Simulation summary

r²SCAN+rVV10 gives Cs2CdZnSb2 (Ibam, no. 72) a states at the Fermi level per eV per atom of its element (Cd 4d) of 0.007, a states at the Fermi level per eV per atom of its element (Zn 3d) of 0.007, a states at the Fermi level per eV per atom of its element (Sb 5s) of 0.001 and a states at the Fermi level per eV per atom of its element (Sb 5p) of 0.27.

r2SCAN gives YCo6Sn6 (Immm, no. 71) a states at the Fermi level per eV per atom of its element (Y 4d) of 0.42, a states at the Fermi level per eV per atom of its element (Co 3d) of 0.80, a states at the Fermi level per eV per atom of its element (Sn 5s) of 0.037 and a states at the Fermi level per eV per atom of its element (Sn 5p) of 0.16.